With r2SCAN meta-GGA, we obtain for Nowotny chimney-ladder Tc$_{4}$Si$_{7}$ a m$_{e}$* (DOS) of 3.8 m₀, a conduction band effective density of states N$_{c}$ at 300 K of 1.8e+20 cm^-3, an energy of the next conduction band above the lowest one of 0.00 eV, an effective mass of holes of 0.99 m₀, an effective hole mass for density of states calculations of 1.1 m₀ and a VB effective density of states at 300 K of 2.9e+19 cm^-3. Calculations on Mg3InGa7 (space group Cmcm) with r2SCAN meta-GGA yield a real part of the dielectric function at 633 nm of -21 and an imaginary part of the dielectric function at 633 nm of 33. With r2SCAN meta-GGA, we obtain for the (20-1) surface of Y2O2(SO4) (space group C2/c) (ending in 2 O over O, from the bulk band edges) a CBM depth below vacuum of 1.22 eV. Calculations on C$_{10}$H$_{12}$BrNO$_{3}$ (space group P2$_{1}$, no. 4) with r2SCAN+rVV10 yield a G of 6.2 GPa, a Young's modulus E of 16.1 GPa, a Poisson's ratio of 0.30, a crystal density of 1.77 g/cm³, a modulus of hydrostatic compression of 11.6 GPa and a universal anisotropy factor A$_{U}$ of 1.9. With r2SCAN meta-GGA, we obtain for CoCrV$_{2}$ (space group P4/mmm, no. 123) a V 3d partial density of states at the Fermi level per eV per V atom of 0.86, a Cr 3d partial density of states at the Fermi level per eV per Cr atom of 0.53 and a Co 3d partial density of states at the Fermi level per eV per Co atom of 0.41. With HSE06 with spin–orbit coupling, we obtain for SnHgAg$_{2}$Te$_{3}$S (space group Cm, no. 8) a Seebeck coefficient S of the undoped material at 300 K along the principal axis of lowest conductivity of -553 μV/K, a Seebeck coefficient S of the undoped material at 600 K along the principal axis of lowest conductivity of -281 μV/K and a Seebeck coefficient S of the undoped material at 900 K along the principal axis of lowest conductivity of -225 μV/K. With r2SCAN with HSE06 band edges, we obtain for Cl substituting for O in Sn$_{3}$TiO$_{8}$ (space group Immm, no. 71) (8m position, fractional coordinates 0.24, 0, 0.19, growth conditions minimizing the defect's E$_{f}$) (remark: further charges may be stable) a defect formation energy at the valence band maximum (q = 0) of 2.71 eV. With r2SCAN, against HSE06's band edges, we obtain for H at an interstitial site in Y$_{2}$Ca$_{2}$O$_{5}$ (space group Cmcm, no. 63) a donor ionization energy of 1.09 eV, an acceptor level above the VBM of 3.97 eV, a depth ΔE of the deepest defect level from the closer of E$_{c}$ and E$_{v}$ of 1.09 eV and a formation energy of interstitial H⁺ with the Fermi level at the valence band maximum (H$_{2}$ gas reference) of -2.28 eV. Calculations on SnScNi$_{2}$O$_{6}$ (space group R3, no. 146) with r2SCAN+U yield a Ni 3d partial density of states at the Fermi level per eV per Ni atom of 0.27, a Sc 3d partial density of states at the Fermi level per eV per Sc atom of 0.034, a Sn 5s partial density of states at the Fermi level per eV per Sn atom of 0.001, a Sn 5p partial density of states at the Fermi level per eV per Sn atom of 0.008 and an O 2p partial density of states at the Fermi level per eV per O atom of 0.21. Calculations on RbKSiTe3 (space group P-1) with r2SCAN+rVV10 yield an energy above hull (E$_{hull}$) of 14 meV/atom, a cohesive energy of the solid of 3.13 eV/atom, a crystal density of 3.84 g/cm³ and a DFT+SOC formation energy of -0.778 eV/atom. Calculations on In$_{3}$ScY$_{2}$Se$_{6}$ (space group C2/m, no. 12) with r2SCAN with spin–orbit coupling (remark: The undoped crystal's own electrons and holes change the coefficient by 10 μV/K or more up to 10¹⁸ per cm³ at 900 K, and the second set's often at heavier doping and lower temperature too. Those values hang on the gap, and on giving electrons and holes the same relaxation time. r2SCAN usually makes a gap too narrow. HSE06 gives these bands a gap of 0.95 eV) yield a Seebeck coefficient along the maximum-conductivity direction at zero doping and T = 600 K of 567 μV/K, a Seebeck coefficient along the maximum-conductivity direction at zero doping and T = 900 K of 387 μV/K, an intrinsic S at T = 600 K along the principal axis with the second-largest σ of 81 μV/K, an intrinsic S at T = 900 K along the principal axis with the second-largest σ of 76 μV/K, a Seebeck coefficient S of the undoped material at 600 K along the principal axis of lowest conductivity of 118 μV/K and a Seebeck coefficient S of the undoped material at 900 K along the principal axis of lowest conductivity of 93 μV/K. With r2SCAN meta-GGA, we obtain for MnNbP (space group Pnma, no. 62) a net spin moment of 0.00 μB/atom. With r2SCAN meta-GGA, we obtain for Sc8Ge3PTe4 (space group R-3m) a σ$_{abs}$/V for a small spherical nanoparticle in water at λ = 400–700 nm of 14 μm²/μm³ and a σ$_{abs}$/V for a small spherical nanoparticle in water at λ = 700–1350 nm of 4.3 μm²/μm³. Calculations on In$_{2}$Pd$_{2}$Ti$_{3}$ (space group R$\bar{3}$m, no. 166) with r2SCAN meta-GGA yield an unscreened intraband plasma energy of 2.36 eV, a minimum principal-axis bare plasma energy ħω_p,min of 2.28 eV, an energy of the lowest-lying plasmon of 12.71 eV, a percentage of solar radiation absorbed by an opaque slab of 47 %, a daylight transmission at 10 nm thickness of 25 % and an energy width ΔE of the hyperbolic window of 0.00 eV. Calculations on Ge2Pb5C (space group Pmm2) with PET-OMat-S (machine-learned potential) (remark: without LO-TO splitting) yield a highest-frequency Γ mode without LO–TO splitting of 642 cm^-1. Calculations on TaVMn (space group Cmcm) with r2SCAN meta-GGA yield a shortest V–Mn distance of 2.52 Å and a shortest Ta–Mn distance of 2.60 Å. Calculations on Al$_{3}$AuPt$_{2}$Zr$_{3}$ (space group P$\bar{6}$2m, no. 189) with r2SCAN meta-GGA yield a reflectance (λ = 450 nm) of 56 %, a reflectance (λ = 550 nm) of 55 %, a reflectance (λ = 633 nm) of 55 % and a reflectance (λ = 650 nm) of 56 %. With r2SCAN meta-GGA, we obtain for Pd$_{7}$MgSe$_{2}$ (space group I4/mmm, no. 139) an unscreened intraband plasma energy of 3.90 eV, a minimum principal-axis bare plasma energy ħω_p,min of 3.74 eV, a localized surface plasmon resonance quality factor −ε$_{1}$/ε$_{2}$ at 633 nm of 0.28, a percentage of solar radiation absorbed by an opaque slab of 39 %, a daylight transmission at 10 nm thickness of 24 % and an energy width ΔE of the hyperbolic window of 0.00 eV. With r2SCAN with HSE06's shift, we obtain for a-Sn$_{5}$Ge$_{38}$Se$_{57}$ (remark: a learned potential made the glass) an index of refraction at 1550 nm of 3.039. With HSE06 hybrid DFT, we obtain for a Zn monovacancy in ZnY$_{2}$S$_{4}$ (space group Pnma, no. 62) a (4+/2+) CTL below the CBM of 3.16 eV, a (2+/0) CTL above the VBM of 0.86 eV, a (2+/0) CTL below the CBM of 2.52 eV, a (0/2-) CTL above the VBM of 1.01 eV and a (0/2-) CTL below the CBM of 2.37 eV. Calculations on Tc$_{5}$Ge$_{2}$As$_{2}$ (space group C2/m, no. 12) with GGA-PBEsol yield a net spin moment of 0.00 μB/atom. Calculations on Be$_{5}$Te$_{3}$Se$_{2}$ (space group C2, no. 5) (temperature: 300) with derived from AMSET without the carriers' screening of phonons (r2SCAN's bands fitted to HSE06's, with spin-orbit coupling), and from the phonons' Boltzmann equation (r2SCAN+rVV10) yield a dimensionless figure of merit at 600 K, optimized over hole concentration, with the phonon thermal conductivity scaled from 300 K of 0.058. Calculations on the Mössbauer hyperfine parameters of 155Gd in GdLiFr$_{2}$At$_{6}$ (space group Fm$\bar{3}$m, no. 225) with r2SCAN+rVV10 yield a Gd Mössbauer isomer shift with respect to a source in SmPd$_{3}$ of 0.54 mm/s and a Gd quadrupole coupling constant of 0.00 mm/s. With HSE06 hybrid DFT, we obtain for F on Te's site in BiSiTe3 (space group R-3) (remark: further charges may be stable) a (+/0) CTL above the VBM of 0.86 eV and a (+/0) CTL below the CBM of 0.38 eV.